{"compound": "rhombohedral Cd4SSe2Te", "space_group": "R3m, no. 160", "method": "DFT (PBEsol)", "C44 [GPa]": 12.93, "Poisson's ratio (Voigt–Reuss–Hill average)": 0.364, "vL (polycrystal) [km/s]": 3.552, "transverse sound velocity vt of the polycrystalline aggregate [km/s]": 1.643, "Debye characteristic temperature from elastic data [K]": 180.0}
{"compound": "CaHfGe2O7", "space_group": "C2", "method": "r2SCAN meta-GGA", "calculated Eg (direct) [eV]": 4.74, "calculated band gap with SOC [eV]": 4.74}
{"compound": "trigonal ScAgSe2", "space_group": "P3m1, no. 156", "method": "r2SCAN meta-GGA", "shear modulus [GPa]": 17, "modulus of elasticity [GPa]": 47}
{"compound": "HfCuSn", "space_group": "P63mc", "system": "+2% uniaxial strain along [1-100], other dimensions held", "method": "DFT (PBEsol)", "lowest Γ-point phonon frequency excluding acoustic modes (imaginary reported as negative) [cm⁻¹]": 91.06}